Computed values

## BC8 Ge
GFN1-xTB (tight binding) results
cell volume V (16 atoms): 361.1 Å³

## Si2GeSSe5 (No. 156)
rVV10 results
cell volume V (9 atoms): 200.1 Å³